r2SCAN+rVV10 gives KSiIO₆ (space group P312) a unit cell volume (9 atoms) of 123.0 Å³ and a volume per atom of 13.67 Å³.

SCAN predicts that IrAl₃ (space group Pm-3n) has a unit cell volume (8 atoms) of 112.9 Å³.

r2SCAN predicts that LaAl2Si2 (space group P-3m1) has a unit cell volume (Z = 1) of 108.9 Å³.

HSE06 gives Mg₆NPAs₂ (space group Fm-3m) a unit-cell volume (40 atoms) of 717.2 Å³.

r2SCAN gives MgBeSi₂N₄ (space group Pc) a cell volume V (16 atoms) of 152.0 Å³ and a volume per atom of 9.500 Å³.

PBEsol predicts that CaNi2Si2 (space group I4/mmm) has a volume of the unit cell (10 atoms) of 148.9 Å³.

r2SCAN predicts that ordered MgTe₀.₂Se₀.₈ (space group I-4m2) has a volume of the conventional unit cell of 553.4 Å³ and a number of atoms in the cell of 20.

r2SCAN+U gives bismuth nickel manganese oxide (space group R3) a cell volume V (hexagonal axes) of 355.5 Å³ and a number of formula units Z of 3.